1. AuO (space group C2/c, monoclinic), at 600 K: r²SCAN a-axis lattice thermal conductivity of a single 100 nm grain 6.1 W/m·K, intragrain lattice thermal conductivity along b for a grain size of 100 nm 2.3 W/m·K, intragranular κ_lat along the c axis (grain size 100 nm) 7.4 W/m·K
2. Hf2Ga3 (space group Fdd2, orthorhombic): r²SCAN real part of the dielectric function at 633 nm 5.7, imaginary relative permittivity (2nk) at 633 nm 23
3. Cs2TlCl5 (space group I4mm, tetragonal): B3PW91 calculated minimum direct energy gap 4.029 eV, median optical excitation energy 10.96 eV
4. PtNi3Cu3Al (space group R3m, rhombohedral): rev-vdW-DF2 N(E) within ~0.2 eV of E_F 0.578 states/eV per atom
5. YPdPtIn (space group P-3m1, trigonal): r²SCAN bulk elastic modulus 120 GPa
6. Nb6Ni7 (space group R-3m): r²SCAN elastic stiffness constant C11 366 GPa, elastic stiffness constant C12 145 GPa, elastic stiffness constant C13 127 GPa, elastic stiffness constant C33 368 GPa, elastic stiffness constant C44 86.9 GPa, elastic stiffness constant C14 -0.1 GPa
7. hafnium diantimonide (HfSb2) (space group I4/mcm, tetragonal), (101) slab, 11.3 Å film: HSE06 N(E) within ~0.2 eV of E_F 0.275 states/eV per atom
8. ordered Zr0.5Ti0.5Co (space group Fm-3m, cubic): r²SCAN ρ 7.12 g/cm^3, decomposition energy (negative if stable) 40 meV/atom, E_coh 5.28 eV/atom, D(E_F) 0.54 per eV per atom
9. YAuZn (space group Pnma, orthorhombic): r²SCAN σ_abs/V for a small spherical nanoparticle in water at λ = 400–700 nm 27 μm²/μm³, σ_abs/V for a small spherical nanoparticle in water at λ = 700–1350 nm 4.7 μm²/μm³
10. Ru2Si/Si(001), with Ge segregation: r²SCAN interfacial energy σ -0.13 J/m2
11. Mg3ZnN2O (space group P4/mmm, tetragonal): HSE06 calculated band gap E_g 1.35 eV
12. Ga2VPO8 (space group P-4), 2 + 2 superlattice: HSE06 volume per atom 17.4 Å³ per atom
13. Pd2TiAl (space group P4/mmm, tetragonal): r²SCAN mean-field critical temperature 382 K, Weiss temperature θ_W 360 K, spin-wave bandwidth 534 meV
14. CuGa(SO4)2 (space group C2/m, monoclinic): r²SCAN energy above the ground-state hull 41 meV/atom, E_coh 4.35 eV/atom, ρ 3.57 g/cm^3
15. MoRh6Ir2 (space group C2/m, monoclinic): r²SCAN PDOS(E_F) of molybdenum 4d orbitals per eV per atom of Mo 0.52, PDOS(E_F) of rhodium 4d orbitals per eV per atom of Rh 0.87, PDOS(E_F) of iridium 5d orbitals per eV per atom of Ir 0.95
16. Sr3Ga10TiO20 (space group C2/m, monoclinic): r²SCAN elastic stiffness constant C46 3.6 GPa
17. Cu2As4S3Cl2 (space group P2_1/m, monoclinic): r2SCAN+rVV10 formation energy per atom -0.36 eV/atom
18. SrPdIn6 (space group P4/mmm): r²SCAN elastic stiffness constant C11 81.1 GPa, elastic stiffness constant C12 30.2 GPa, elastic stiffness constant C13 44.8 GPa, elastic stiffness constant C33 84.0 GPa, elastic stiffness constant C44 21.3 GPa, elastic stiffness constant C66 20.5 GPa
19. MoMnGe (space group Pnma): r²SCAN volume per atom 14.6 Å³ per atom
20. Li3AgBr4 (space group Pmn21): r2SCAN+rVV10 energy above the ground-state hull 28 meV/atom, E_coh 3.13 eV/atom, ρ 3.64 g/cm^3
21. La2CrPt3As4 (space group P-4m2, tetragonal): r²SCAN PDOS(E_F) of lanthanum 5d orbitals per eV per atom of La 0.31, PDOS(E_F) of lanthanum 4f orbitals per eV per atom of La 0.077, PDOS(E_F) of chromium 3d orbitals per eV per atom of Cr 0.49, PDOS(E_F) of platinum 5d orbitals per eV per atom of Pt 0.23, PDOS(E_F) of arsenic 4s orbitals per eV per atom of As 0.037, PDOS(E_F) of arsenic 4p orbitals per eV per atom of As 0.22
22. amorphous Fe39Co33B28: r²SCAN (remark: a learned potential made the glass; this method failed its lab check) phonon thermal conductivity at 300 K 0.90 W/m·K
23. WICl3 (space group C2/c, monoclinic): r2SCAN+U+rVV10 electron band mass 7.30 m₀
24. Gd6CoCl10 (space group P-1, triclinic): r2SCAN+rVV10 energy above the ground-state hull 0.0 meV/atom, E_coh 4.75 eV/atom, ρ 4.81 g/cm^3
25. lanthanum lutetium oxide (LaLuO3) (space group R-3, rhombohedral), at 300 K: r²SCAN κ_lat 6.2 W/m·K, lattice thermal conductivity without isotope scattering 6.2 W/m·K, phonon thermal conductivity for a grain size of 100 nm 3.8 W/m·K, lattice thermal diffusivity (D_lat) 2.8 mm²/s, ρc_v 2.26 MJ/(m³ K), anharmonic phonon line width in % of frequency (heat-capacity-weighted average) 2.7
26. LaWN3 (space group R3c), holes: HSE06 with spin–orbit coupling peak thermoelectric power factor per relaxation time at 300 K 17 ×10¹⁰ W/(m K² s), peak thermoelectric power factor per relaxation time at 600 K 48 ×10¹⁰ W/(m K² s), peak thermoelectric power factor per relaxation time at 900 K 73 ×10¹⁰ W/(m K² s)
27. Li2MnTi2S6 (space group C2/m): HSE06 calculated band gap E_g 0.94 eV
28. CsAgZnS2 (space group Cmme, orthorhombic): r2SCAN+rVV10 energy above the ground-state hull 0.0 meV/atom, E_coh 3.29 eV/atom, ρ 4.80 g/cm^3
29. Bi6Cu3S10I (space group Pnma, orthorhombic), on the r2SCAN structure: HSE06 with spin-orbit coupling calculated minimum direct band gap 0.98 eV
30. Cs2SeS4 (space group C2/m, monoclinic): r2SCAN+rVV10 hole effective mass along the c axis 0.42 m₀, effective mass of holes in the b direction 1.5 m₀, hole effective mass along a* 10 m₀
31. Ca6Ag5Ge (space group Cmmm, orthorhombic): r²SCAN σ_abs/V for a small spherical nanoparticle in water at λ = 400–700 nm 41 μm²/μm³, σ_abs/V for a small spherical nanoparticle in water at λ = 700–1350 nm 5.0 μm²/μm³
32. wurtz-stannite Cu2FeSiS4(010) surface, Cu2S2-terminated, with SiS beneath: r²SCAN local magnetic moment of the topmost Fe atoms 3.24 μB